HSE06 gives Al2RhRu (No. 123) (remark: doubtful: it includes the strain energy of another functional's geometry) a formation energy of -1.17 eV per atom. SevenNet-0 (machine-learned potential) gives FeScC2 (No. 38) (on the lattice of ErFeC2) a bulk modulus of 108 GPa. WC gives Zn3CdS3Se (No. 25) a lowest optical phonon at the zone centre (negative if imaginary) of 48.23 cm⁻¹. r²SCAN predicts that CdMgBeSSe2 (No. 25) (1 + 1 superlattice) has a hole mass (harmonic mean over directions) of 0.528 m_e. PBEsol gives Mn2DyGeSi (No. 107) a density of 7.959 g/cm³, a mean distance to the nearest neighbour of 2.474 Å, a lattice constant a of 3.876 Å, a lattice constant c of 10.36 Å and a mean distance from the Dy site to its 16 nearest neighbours of 3.123 Å. vdW-DF3-opt2 gives Pt2LaGe (No. 62) (remark: doubtful: it includes the strain energy of another functional's geometry) a formation energy of -0.98 eV per atom. r²SCAN gives UK2TeO7 (No. 14) an electron density of states mass of 49 m_e, an effective density of conduction states at 300 K of 8.6e+21 per cm³, a distance to the next conduction band of 0.00 eV, a hole mass of 7.3 m_e, a hole density of states mass of 9.3 m_e and an effective density of valence states at 300 K of 7.1e+20 per cm³. When YAg (Pm-3m) is measured, the superconducting temperature is 0.33 K (B2 (CsCl type)). isotropic Eliashberg theory in r2SCAN gives YAg (Pm-3m) a superconducting temperature by isotropic Eliashberg theory of 0.0 K. PET-OMat-S (machine-learned potential) gives CdNa2KH5 (No. 71) a volume of 15.0 Å³ per atom. r2SCAN+rVV10 predicts that C2H4Li2N2O6S (P21/c) has a nearest neighbours (O–H) of 0.97 Å, a nearest neighbours (C–O) of 1.23 Å, a nearest neighbours (C–N) of 1.33 Å, a nearest neighbours (O–S) of 1.45 Å and a nearest neighbours (Li–O) of 1.95 Å. HSE06 gives Pb7O7BBr3 (No. 15) (on the r2SCAN structure) a theoretical least direct gap of 2.85 eV. r²SCAN gives Fe4DySi2 (No. 58) (remark: 4f moments left out) a log moment slope with log volume of 0.87 and a hydrostatic bulk modulus of 134 GPa. r²SCAN predicts that HfTaCN (No. 160) has a resistivity from phonons at 300 K (along c) of 35.74 μΩ cm, an electron-phonon coupling constant λ of 0.841 and an electrons' mean free path at 300 K of 3.872 nm. r2SCAN+SOC predicts that SrSe2 (No. 140) (remark: The undoped crystal's own electrons and holes change the coefficient by 10 μV/K or more up to 10¹⁸ per cm³ at 900 K, and the second set's often at heavier doping and lower temperature too. Those values hang on the gap, and on giving electrons and holes the same relaxation time. r2SCAN usually makes a gap too narrow. HSE06 gives these bands a gap of 1.47 eV) has a undoped carriers of each sign (600 K) of 8.4e+15 per cm³ and a undoped carriers of each sign (900 K) of 3.8e+17 per cm³. r²SCAN gives AlInCa4 (No. 15) a states at the Fermi level per eV per atom of its element (Ca 3d) of 0.29, a states at the Fermi level per eV per atom of its element (In 5s) of 0.006, a states at the Fermi level per eV per atom of its element (In 5p) of 0.25 and a states at the Fermi level per eV per atom of its element (Al 3p) of 0.85. r2SCAN+rVV10 predicts that Ca4La2Sb3O2 (I4/mmm) has a mean Bader charge (Ca) of 1.42 e, a mean Bader charge (La) of 1.60 e, a mean Bader charge (Sb) of -1.97 e and a mean Bader charge (O) of -1.49 e. PET-OMat-S (machine-learned potential) predicts that V2ZrN3 (No. 129) has a lowest optical phonon at the zone centre (negative if imaginary) of -67.21 cm⁻¹. r²SCAN gives AlInBaF6 (No. 156) (at 300 K) a cubic forces at classical thermal displacements percent of harmonic of 18, a four phonon percent of heat carrying phonons scattering of 26 and a tunnelling percent of conductivity of 32. r2SCAN+SOC predicts that holes in PrAlO3 (Pm-3m) has a Seebeck coefficient at 600 K (doping 1e+18 per cm³) of 745 μV/K, a Seebeck coefficient at 600 K (doping 1e+19 per cm³) of 547 μV/K, a Seebeck coefficient at 600 K (doping 1e+20 per cm³) of 350 μV/K and a Seebeck coefficient at 600 K (doping 1e+21 per cm³) of 172 μV/K. revPBE predicts that tetragonal Pb2CsBr5 has a formation energy of -1.16 eV per atom. r2SCAN with HSE06 band edges gives a Si vacancy defect (v_Si) in HgCuAgSiSe4 (No. 82) (remark: further charges may be stable) an emission width at 300 K (hole capture at charge +1) of 0.24 eV. r²SCAN predicts that Rh2PdMgO6 (No. 65) has a Curie temperature of 192 K, a mean field temperature of 246 K, a Curie Weiss temperature of 246 K and a magnon bandwidth of 245 meV. r²SCAN predicts that NiNb2S4 (No. 12) has a mean Bader basin volume (Ni) of 10.4 Å³, a mean Bader basin volume (Nb) of 12.8 Å³ and a mean Bader basin volume (S) of 20.5 Å³. HSE06+D3(BJ) gives monoclinic SiAs (C2/m) (at 3 GPa) a volume of 19.7 Å³ per atom. r²SCAN predicts that MnHf2Si2 (No. 12) has a largest atomic moment of 2.60 μB, a magnetisation of 0.00 T, a size of the spin polarisation at Fermi level of 0.00 % and a lead of parallel spins over the best other order of -10 meV per magnetic atom. r2SCAN+rVV10 predicts that CuBi2S4 (No. 62) has a theoretical band gap with spin-orbit coupling of 0.00 eV. HSE06 predicts that AlMnTlF6 (No. 149) has a sizes of the largest moments within atomic spheres (Mn) of 4.29 μB. r2SCAN with HSE06 band edges gives Li on the Zn site (Li_Zn) in Zn7MgO8 (No. 156) (site 1b at 1/3 2/3 0.5, in the growth that favours it most) (remark: further charges may be stable) a formation energy with Fermi level at valence band top (charge +1) of 2.10 eV, a formation energy with Fermi level at valence band top (charge 0) of 1.64 eV and a formation energy with Fermi level at valence band top (charge -1) of 2.18 eV. r²SCAN gives Sc8C3OSe4 (No. 166) a unscreened plasma energy of free electrons of 3.22 eV, a least unscreened plasma energy over polarisations of 2.46 eV, a lowest plasmon of 1.14 eV, a width of clear window above plasmon of 0.29 eV, a sunlight absorbed by an opaque piece of 65 % and a daylight through a 10 nm film of 43 %. r²SCAN gives Pd2SrB2C (No. 139) a permittivity at 633 nm (ε1) of 5.6 and a permittivity at 633 nm (ε2) of 16. r2SCAN+rVV10 gives CdSr2O2I2(10-2) (No. 14) a surface energy of 0.52 J/m². r²SCAN gives pyrochlore iridate Ir2Y2O7(110) (outermost layer YIrO3, subsurface 2 O) a work function of 4.22 eV.